First-principles data

Cs₃CdCl₅ (I4/mcm) by HSE -> high-frequency dielectric constant 2.60, refr. index 1.61, birefringence δ 0.002, normal-incidence reflectivity from ε∞ 0.055, αe 25.8 Å³ per formula unit
FeP₃N₆ (Ibam) by r2SCAN+rVV10 -> enthalpy of formation -0.5 eV/atom
BiMnInO₆ (P3̄1c) by r2SCAN+U -> Vzz(Bi) 17.5 ×10²¹ V/m², asymmetry parameter of the electric field gradient at Bi 0.02, Bi NQCC (absolute value) 178 MHz, maximum bismuth nuclear quadrupole resonance (NQR) frequency 29.7 MHz, Vzz(Mn) -0.16 ×10²¹ V/m², asymmetry parameter of the electric field gradient at Mn 0.26
Y3SbAs2 (P-3m1) by r²SCAN -> cell volume per atom 26 A^3/atom
Tl₂ZnF₄ (I4/mmm) by HSEsol -> calculated bandgap 4.8 eV
Cu₂Mn(PO₄)₂ (P1) by r2SCAN+U -> elastic tensor component C24 10.4 GPa, elastic tensor component C25 13.0 GPa, elastic tensor component C26 -28.4 GPa, elastic tensor component C34 21.9 GPa, elastic tensor component C35 22.2 GPa, elastic tensor component C36 -7.9 GPa
ZrNbAl₂ (Pnma) by r²SCAN -> Zr-4d N(EF) per eV per Zr atom 0.60, Nb-4d N(EF) per eV per Nb atom 0.72, Al-3p N(EF) per eV per Al atom 0.18
Li₂MgZnN₂ (R3m) by rMS-RPBEl -> cell volume per atom 10 A^3/atom